Simulation summary

- In3AlAs4 [P-43m, No. 215]: DFT-PBE cell volume V (8 atoms) 223.5 Å³
- GaCdSbSe [R3m, No. 160]: DFT-HSE06 cell volume V (hexagonal axes, 12 atoms) 347.7 Å³
- Cu2SeO6 [P-1]: r²SCAN+rVV10 cell volume V (Z = 8) 901.4 Å³, volume per atom 12.52 Å³
- Cd2SSe [I41/amd, No. 141]: LAK cell volume V 366.3 Å³, number of formula units Z 4, volume per atom 22.90 Å³
- Bi4Te4I3Cl [Cm, No. 8]: rVV10 cell volume V (24 atoms) 914.2 Å³, volume per atom 38.09 Å³
- Ca3Rh4Sn13 [Pm-3n]: DFT-r2SCAN cell volume V (40 atoms) 926.8 Å³, volume per atom 23.17 Å³
- PtMn5 [Cmmm, No. 65]: DFT-PBEsol cell volume V 140.2 Å³, number of formula units Z 2
- Tl3TaS4 [I-43m]: DFT-r2SCAN cell volume V (Z = 2) 466.4 Å³
- YCsSe2 [R3m, No. 160]: PET-OMat-S (machine-learned potential) cell volume V (hexagonal axes) 397.4 Å³, number of atoms in the cell 12, volume per atom 33.12 Å³
- CdFr2Te2 [Ibam, No. 72]: r²SCAN+SOC cell volume V 962.6 Å³, number of atoms in the cell 20, volume per atom 48.13 Å³
- Cr4ScC4 [I4/m, No. 87]: DFT-PBEsol cell volume V 178.7 Å³, number of formula units Z 2
- hcp Ca [P63/mmc, No. 194]: MEAM (force field) cell volume V 87.01 Å³, number of atoms in the cell 2
- VHfGe [P4/nmm, No. 129]: DFT-HSE06 cell volume V (Z = 2) 98.18 Å³, volume per atom 16.36 Å³
- Bi3Pb [P-3m1, No. 164]: r²SCAN+rVV10 cell volume V 833.0 Å³, number of formula units Z 6
- Sn5Ir2Ba [Immm, No. 71]: DFT-PBEsol cell volume V (Z = 2) 393.1 Å³
- Ti2CAs [P63/mmc, No. 194]: DFT (LDA) cell volume V 100.8 Å³, number of formula units Z 2
- W2V [Fmmm, No. 69]: DFT-PBEsol cell volume V 177.9 Å³, number of atoms in the cell 12
- TaHf2C3 [I4/mmm, No. 139]: WC cell volume V (Z = 2) 141.8 Å³
- ZnBaSi [P63/mmc, No. 194]: DFT-HSE06 cell volume V (Z = 2) 163.0 Å³
- Ga4Pd2Sc3 [P-6, No. 174]: DFT-HSE06 cell volume V 156.7 Å³, number of atoms in the cell 9, volume per atom 17.41 Å³
- SnAg4Se2S2 [P-421m, No. 113]: SevenNet-0 (machine-learned potential) cell volume V (Z = 2) 446.5 Å³
- Ni3PdSc4 [R-3m, No. 166]: SOGGA cell volume V (hexagonal axes, 24 atoms) 378.1 Å³
- CoFeP [Pnma, No. 62]: DFT-r2SCAN cell volume V (Z = 4) 129.1 Å³
- Sc4Be5Si3 [Pmm2]: DFT-PBE cell volume V 172.8 Å³, number of atoms in the cell 12, volume per atom 14.40 Å³
- NiCoGeSi [Pmc21, No. 26]: DFT-PBE cell volume V 102.7 Å³, number of formula units Z 2
- GaInCdSe4 [P222, No. 16]: WC cell volume V 187.5 Å³, number of formula units Z 1, volume per atom 26.78 Å³
- Ruddlesden–Popper Ti3Sr4O10: DFT-HSE06 cell volume V (Z = 2) 426.8 Å³
- Ga6P3As2Sb [P1, No. 1]: PBEsol+D3 cell volume V 266.7 Å³, number of formula units Z 1, volume per atom 22.22 Å³
- Ni3Sb [I4/mmm]: OFR2 cell volume V (8 atoms) 99.65 Å³
- GeSe2 [Pa-3, No. 205]: rev-vdW-DF2 cell volume V 302.5 Å³, number of atoms in the cell 12, volume per atom 25.20 Å³
- MnAuCuGeSe4 [I-4, No. 82]: DFT-PBEsol cell volume V (Z = 2) 366.1 Å³
- GaSc3N [Pm-3m, No. 221]: MS1 cell volume V 84.99 Å³, number of formula units Z 1